DFT results

Task: estimate the DFT-r2SCAN result for monoclinic Bi₂Ba₂OSe₄ (C2/m).
Answer: conventional cell volume 1112 Å³ and number of formula units Z 4

Q: What does DFT-r2SCAN give for hexagonal Ni₃Fe₃Sb₂As (P6̄) (remark: not the ground state)?
A: The volume of the conventional unit cell is 133.2 Å³ and the number of atoms in the cell is 9.

Q: What does DFT-HSE06 give for tetragonal PbHgCu₂S₄ (I4̄2m)?
A: The unit cell volume (Z = 2) is 356.0 Å³.

Task: estimate the r2SCAN+rVV10 result for hexagonal BaCs₆O₄ (P6₃mc).
Answer: unit cell volume 606.8 Å³, number of formula units Z 2 and volume per atom 27.58 Å³

Task: estimate the r2SCAN+rVV10 result for wurtzite ZnS (P63mc).
Answer: unit cell volume (Z = 2) 77.44 Å³ and volume per atom 19.36 Å³

Q: What does DFT-HSE06 give for cubic BaCeO₃ (barium cerium oxide) (Pm3̄m)?
A: The unit cell volume is 86.60 Å³ and the number of formula units Z is 1.

Task: estimate the SCAN result for CaTi2O4-type magnesium chromite.
Answer: unit-cell volume 259.3 Å³ and number of atoms in the cell 28

Task: estimate the PBE+D3 result for B1 caesium bromide.
Answer: unit-cell volume 417.9 Å³ and number of atoms in the cell 8

Task: estimate the MACE-MPA-0 (machine-learned potential) result for tetragonal Mn₂VGe (P4/mmm).
Answer: unit-cell volume 49.01 Å³ and number of formula units Z 1

Q: What does DFT-r2SCAN give for hexagonal Zn₃Mn (P6₃/mmc)?
A: The unit cell volume is 111.8 Å³ and the number of atoms in the cell is 8.

Task: estimate the DFT-HSE06 result for hexagonal Au₂Nb (P6/mmm).
Answer: unit cell volume (3 atoms) 51.33 Å³

Task: estimate the r2SCAN+rVV10 result for cubic SbS₂ (Fd3̄m).
Answer: unit-cell volume (Z = 16) 1128 Å³ and volume per atom 23.50 Å³

Q: What does MACE-MPA-0 (machine-learned potential) give for hexagonal SiSn (P6₃mc)?
A: The unit-cell volume is 109.5 Å³, the number of formula units Z is 2 and the volume per atom is 27.37 Å³.

Q: What does r2SCAN+D3(BJ) give for BaPtZn (P63/mmc)?
A: The unit-cell volume (Z = 2) is 153.2 Å³.

Q: What does DFT-PBEsol give for orthorhombic SnPd₂Au₂Sb (Pmm2)?
A: The cell volume V is 251.2 Å³ and the number of formula units Z is 2.

Task: estimate the DFT-r2SCAN result for monoclinic AlIn₃N₄ (Pm).
Answer: unit cell volume 113.5 Å³ and number of formula units Z 1